First-principles data

[r²SCAN] orthorhombic TaNb12Au3 (Pmmm, No. 47): unit-cell volume = 286.6 Å³, number of atoms in the cell = 16
[rVV10] Hf3TiN4Br4 (Pm): unit-cell volume = 219.8 Å³, number of formula units Z = 1
[rev-vdW-DF2] Ag5IO6 (R-3c): unit-cell volume (hexagonal axes, Z = 6) = 991.4 Å³
[r²SCAN] ThRuIn (C2/m): unit-cell volume (12 atoms) = 279.0 Å³